DFT results

Compound & Space group & Theory & Barrier to splitting gaseous NH3 in RPBE [eV] & Barrier to splitting adsorbed NH3 in RPBE [eV] & Transition-state energy for splitting NH3 in RPBE [eV] & Adsorption energy of whole NH3 in RPBE [eV] & Energy of NH3's fragments side by side in RPBE [eV] \\
\hline
ZnLi$_{2}$ (001) surface & I4/mmm & RPBE & 0.75 & 1.19 & 0.75 & -0.44 & -0.66 \\